Calculated properties

We ran r2SCAN+rVV10 with HSE06 band edges on a silicon atom occupying a phosphorus lattice site in potassium beryllium phosphide (K4BeP2) (#166) and found that its (0/−) acceptor level above the valence band is 1.71 eV and its (0/−) acceptor level below the conduction band is 0.18 eV.
We ran DD-RSH-CAM on a selenium monovacancy in BiLaOSe2 (#129) (crystallographic site 2c, frac. coords. [0.25, 0.25, 0.81]) (remark: further charges may be stable; By its imaginary polar vibration the perfect crystal would distort at 0 K, and these numbers are for the undistorted form) and found that its (2+/+) double donor level above the valence band is 0.92 eV, its (2+/+) double donor level below the conduction band is 0.00 eV, its (+/0) donor level above the valence band is 0.92 eV and its (+/0) donor level below the conduction band is 0.00 eV.
We ran HSE06 on a copper monovacancy in ZnCu2GeTe3S (#8) and found that its (0/−) acceptor level above the valence band is 0.05 eV and its (0/−) acceptor level below the conduction band is 0.44 eV.
We ran r2SCAN with HSE06 band edges on Se vacancy in RuSe2 (Pa-3) and found that its (+/0) donor level above the valence band is 0.76 eV and its (+/0) donor level below the conduction band is 0.50 eV.
We ran r2SCAN on a phosphorus atom occupying a nitrogen lattice site complexed with a fluorine atom occupying a nitrogen lattice site in gallium nitride (GaN) and found that its (2+/0) transition level above the valence band is 1.69 eV.
When Y on Zr's site next to Y on Zr's site in monoclinic ZrO2 (P21/c) is calculated with PBE0 (remark: the host may rearrange around Y_Zr–Y_Zr(+1)), the (+/0) donor level above the valence band is 0.78 eV.
When Y on Al's site in amorphous MgAl2O4 (mean over sites) is calculated with HSE06 (remark: this method failed its lab check; a learned potential made the glass; the carrier often lies away from the defect), the (+/0) donor level above the valence band is 0.72 eV and the (+/0) donor level below the conduction band is 4.45 eV.
When a zirconium atom occupying a scandium lattice site in scandium indium sulfide (Sc3InS6) (#146) (Wyckoff site 3a, x = 0, y = 0, z = 0.2) is calculated with r2SCAN with HSE06 band edges, the (+/0) donor level above the valence band is 2.33 eV and the (+/0) donor level below the conduction band is 0.07 eV.
When a nitrogen atom occupying an oxygen lattice site in Ba2GeO4 (#14) (4e (0.23, 0.18, 0.93)) is calculated with r2SCAN with HSE06 band edges, the (3+/2+) triple donor level above the valence band is 1.10 eV, the (3+/2+) triple donor level below the conduction band is 4.72 eV, the (0/−) acceptor level above the valence band is 2.55 eV and the (0/−) acceptor level below the conduction band is 3.28 eV.
When a copper interstitial defect in yttrium fluoride (YF3) (#176) is calculated with HSE06 (remark: further charges may be stable), the (0/−) acceptor level above the valence band is 8.69 eV and the (0/−) acceptor level below the conduction band is 1.75 eV.
We ran DD-RSH-CAM on a magnesium atom occupying an aluminum lattice site in AlPS4 (#112) and found that its (+/0) donor level above the valence band is 0.91 eV, its (+/0) donor level below the conduction band is 3.84 eV, its (0/−) acceptor level above the valence band is 1.19 eV and its (0/−) acceptor level below the conduction band is 3.55 eV.
We ran r2SCAN with HSE06 band edges on a niobium monovacancy in strontium aluminum niobium oxide (Sr2AlNbO6) (#225) and found that its (0/−) acceptor level above the valence band is 1.49 eV and its (0/−) acceptor level below the conduction band is 3.03 eV.
We ran r2SCAN with HSE06 band edges on a chromium atom occupying a gallium lattice site in gallium aluminum oxide (GaAlO3) (#33) (Wyckoff site 4a, x = 0.18, y = 0.15, z = 0) and found that its (3+/2+) triple donor level above the valence band is 0.57 eV, its (3+/2+) triple donor level below the conduction band is 4.72 eV, its (2+/+) double donor level above the valence band is 1.15 eV, its (2+/+) double donor level below the conduction band is 4.13 eV, its (+/0) donor level above the valence band is 2.60 eV and its (+/0) donor level below the conduction band is 2.69 eV.
When a boron atom occupying a silicon lattice site in ordered TiPtSn0.5Si0.5 (#6) (Wyckoff site 1a, x = 0.25, y = 0, z = 0.24) is calculated with HSE06, the (+/0) donor level above the valence band is 0.12 eV, the (+/0) donor level below the conduction band is 1.32 eV, the (0/−) acceptor level above the valence band is 0.13 eV and the (0/−) acceptor level below the conduction band is 1.30 eV.
We ran HSE06 on C on As's site in CuGeAsS (R3m) and found that its (0/−) acceptor level above the valence band is 0.07 eV and its (0/−) acceptor level below the conduction band is 0.32 eV.
We ran HSE06 on a zinc monovacancy in ordered Mg0.25Hg0.25Zn0.5Se (#121) (remark: further charges may be stable) and found that its (2+/0) transition level above the valence band is 0.42 eV, its (2+/0) transition level below the conduction band is 1.56 eV, its (0/2−) transition level above the valence band is 0.81 eV and its (0/2−) transition level below the conduction band is 1.17 eV.
When a hydrogen interstitial defect in BeCu2SiS4 (#121) is calculated with HSE06, the (+/−) transition level above the valence band is 1.02 eV and the (+/−) transition level below the conduction band is 1.69 eV.
When a lithium atom occupying a strontium lattice site in strontium gallium aluminum selenide (Sr2GaAlSe5) (#36) (Wyckoff site 4a, x = 0, y = 0.12, z = 0) is calculated with r2SCAN+rVV10 with HSE06 band edges (remark: further charges may be stable), the (0/−) acceptor level above the valence band is 0.53 eV and the (0/−) acceptor level below the conduction band is 1.74 eV.
When a potassium atom occupying a barium lattice site in double perovskite MoMgBa2O6 is calculated with r2SCAN with HSE06 band edges, the (0/−) acceptor level above the valence band is 0.75 eV and the (0/−) acceptor level below the conduction band is 2.70 eV.
We ran PBE0 on a zirconium atom occupying an aluminum lattice site complexed with a hafnium atom occupying an aluminum lattice site in aluminum nitride (AlN) and found that its (2+/+) double donor level above the valence band is 3.91 eV, its (+/0) donor level above the valence band is 4.58 eV and its (0/−) acceptor level above the valence band is 5.32 eV.
When a carbon interstitial defect in glassy Y2O3 (mean of the individual site values) is calculated with HSE06 (remark: this method failed its lab check; a learned potential made the glass), the (+/−) transition level above the valence band is 3.44 eV, the (+/−) transition level below the conduction band is 1.71 eV, the (2−/4−) transition level above the valence band is 4.10 eV, the (2−/4−) transition level below the conduction band is 1.05 eV, the (2+/−) transition level above the valence band is 3.55 eV and the (2+/−) transition level below the conduction band is 1.61 eV.
When a tungsten atom occupying an antimony lattice site in double perovskite ScSr2SbO6 (#14) is calculated with HSE06, the (+/0) donor level above the valence band is 3.83 eV, the (+/0) donor level below the conduction band is 1.88 eV, the (0/−) acceptor level above the valence band is 4.40 eV and the (0/−) acceptor level below the conduction band is 1.31 eV.
When a dysprosium atom occupying a silver lattice site in MgAg2SiS4 (#82) (crystallographic site 2c, frac. coords. [0, 0.5, 0.25]) is calculated with HSE06 (remark: further charges may be stable; 4f levels left out), the (2+/+) double donor level above the valence band is 1.91 eV, the (2+/+) double donor level below the conduction band is 1.02 eV, the (+/0) donor level above the valence band is 2.65 eV and the (+/0) donor level below the conduction band is 0.28 eV.
We ran r2SCAN with HSE06 band edges on a fluorine atom occupying an oxygen lattice site in X2 phase Y2SiO5 (8f lattice site located at 0.09, 0.5, 0.14) and found that its (+/−) transition level above the valence band is 4.92 eV and its (+/−) transition level below the conduction band is 1.59 eV.
When a silicon monovacancy complexed with a phosphorus atom occupying a germanium lattice site in zinc-blende Si0.5Ge0.5 (atomically ordered alloy) is calculated with HSE06 (remark: at or just beyond a band edge in HSE06), the (2−/3−) triple acceptor level above the valence band is 1.09 eV and the (2−/3−) triple acceptor level below the conduction band is 0.01 eV.
We ran r2SCAN with HSE06 band edges on molybdenum on the yttrium site in Y2MoO12Se3 (#2) (2i site at (0.2, 0.18, 0.17)) and found that its (3+/2+) triple donor level above the valence band is 1.13 eV, its (3+/2+) triple donor level below the conduction band is 3.06 eV, its (2+/+) double donor level above the valence band is 1.44 eV, its (2+/+) double donor level below the conduction band is 2.74 eV, its (+/0) donor level above the valence band is 2.87 eV and its (+/0) donor level below the conduction band is 1.31 eV.
We ran r2SCAN with HSE06 band edges on a chlorine atom occupying an oxygen lattice site in strontium scandium oxide (Sr3Sc2O6) (#139) (4e (0, 0, 0.3)) (remark: further charges may be stable) and found that its (+/0) donor level above the valence band is 3.14 eV and its (+/0) donor level below the conduction band is 0.90 eV.
When an oxygen atom occupying a fluorine lattice site complexed with a lanthanum atom occupying a calcium lattice site in fluorite CaF2 is calculated with r2SCAN (remark: the host may rearrange around La_Ca–O_F(-2)), the (0/2−) transition level above the valence band is 8.11 eV.
We ran r2SCAN with HSE06 band edges on scandium on the silver site in silver scandium sulfide (AgScS2) (#164) (remark: further charges may be stable) and found that its (2+/+) double donor level above the valence band is 1.56 eV and its (2+/+) double donor level below the conduction band is 0.38 eV.
We ran r2SCAN+rVV10 with HSE06 band edges on an indium atom occupying a cadmium lattice site in ordered Mg0.5Cd0.5SnAs2 (#82) (remark: further charges may be stable) and found that its (+/0) donor level above the valence band is 0.83 eV and its (+/0) donor level below the conduction band is 0.01 eV.
We ran HSE06 on a tantalum atom occupying a molybdenum lattice site in P-phase MoCu2S4 and found that its (0/−) acceptor level above the valence band is 0.45 eV and its (0/−) acceptor level below the conduction band is 1.38 eV.
When Co on Cu's site in CaCuN (P42/mmc) is calculated with r2SCAN with HSE06 band edges (remark: further charges may be stable), the (+/0) donor level above the valence band is 0.55 eV and the (+/0) donor level below the conduction band is 0.83 eV.